First-principles data

MnBeSe2 (manganese beryllium selenide) (P-4m2) (spins up-up-down) was studied in PBEsol+U, where its net magnetization equals 0.4 μ_B/atom.
the Ni-Pt-Al compound NiPt4Al5 (P4/mmm) was studied in PET-OMat-S (machine-learned potential), where its frequency of the lowest Γ-point optical mode (negative values denote imaginary frequencies) equals 41.47 cm⁻¹.
Within DFT-r2SCAN, the Sc-Rh-Ga compound Sc5Rh6Ga (Immm) is found to have a D(E_F) of 0.21 per eV per atom.
Within r2SCAN+D3(BJ), C23H11F5Te2S2 (P-1) is found to have an average electron effective mass of 2.74 m₀.
Within r2SCAN+rVV10, Pt3RhTe8 (platinum rhodium telluride) (C2/m) is found to have a principal EFG component V_zz at the Rh site of 3.81 ×10²¹ V/m² and an asymmetry parameter η of the Rh EFG tensor of 0.19.
CsPbInBr5Cl (P1) (at 1.5 GPa) was studied in DFT-r2SCAN, where its mean atomic volume equals 32 Å^3/atom.
Zn replacing Ti (Zn_Ti) in A15 Ti3Ir (8.33% Zn) was studied in DFT-PBEsol, where its density of states within about 0.4 eV of the Fermi energy equals 1.150 states/eV per atom.
AgCd2AlO4 (I-42m) was studied in r2SCAN+SOC (remark: The undoped crystal's own electrons and holes change the coefficient by 10 μV/K or more up to 10¹⁸ per cm³ at 300 K, up to 10²⁰ at 600 K and up to 10²⁰ at 900 K, and the second set's often at heavier doping and lower temperature too. Those values, of which some even have their sign reversed, hang on the gap, and on giving electrons and holes the same relaxation time. r2SCAN usually makes a gap too narrow. HSE06 gives these bands a gap of 1.34 eV), where its σ/τ at zero doping and T = 300 K equals 0.033 ×10¹⁸ per Ω m s, its σ/τ at zero doping and T = 600 K equals 0.88 ×10¹⁸ per Ω m s and its σ/τ at zero doping and T = 900 K equals 3.0 ×10¹⁸ per Ω m s.
Within HSE06+SOC, the In0.75Ga0.25As0.5P0.5/Al0.1875In0.8125P interface grown on InP(001) is found to have a conduction band offset E_c(second layer) − E_c(first layer) of 0.420 eV, a valence band offset E_v(first layer) − E_v(second layer) of 0.295 eV, a calculated band gap of the first layer of 0.960 eV and a calculated band gap of the second layer of 1.676 eV.
Within r2SCAN+rVV10, Fr2K3H5 (francium potassium hydride) (C2/m) is found to have a Bader partial charge averaged over Fr sites of 0.75 e, a Bader partial charge averaged over K sites of 0.78 e and a Bader partial charge averaged over H sites of -0.77 e.
NASICON-type CsHf2(PO4)3 was studied in DFT-r2SCAN, where its rate of change of the band gap with pressure equals 54.6 meV/GPa, its calculated ∂E_g/∂(ln V) equals -6.21 eV, its calculated dE_g^dir/d ln V equals -6.20 eV and its bulk modulus equals 114 GPa.
Within DFT-r2SCAN, the La-Rh-Ir-Ga compound LaRhIr2Ga4 (R-3m) is found to have an absorption cross section per unit volume of a small sphere in water from 400 to 700 nm of 17 μm²/μm³ and an absorption cross section per unit volume of a small sphere in water from 700 to 1350 nm of 5.7 μm²/μm³.
Within DFT-HSE06, N replacing Se (N_Se) in Ag2SnTe2Se (Cmc21) is found to have an acceptor ionization energy (−/0) of 0.08 eV and an E_c − ε(−/0) of 0.45 eV.
Within DFT-r2SCAN, the Ca-Ag-Ga compound Ca3Ag7Ga4 (C2/m) is found to have a Ca 3d PDOS at E_F (states/eV/Ca atom) of 0.38, an Ag 4d PDOS at E_F (states/eV/Ag atom) of 0.059, a Ga 4s PDOS at E_F (states/eV/Ga atom) of 0.048 and a Ga 4p PDOS at E_F (states/eV/Ga atom) of 0.70.
Within DFT-r2SCAN, the Ba-Ir-In compound BaIrIn4 (Pmma) is found to have a Ba-projected ⟨ω_ph⟩ of 84 cm⁻¹, an Ir-projected ⟨ω_ph⟩ of 105 cm⁻¹ and an In-projected ⟨ω_ph⟩ of 104 cm⁻¹.
Within DFT-r2SCAN, the Ca-Pd-In compound Ca11Pd4In9 (Cmmm) is found to have a mean atomic volume of 26 Å^3/atom.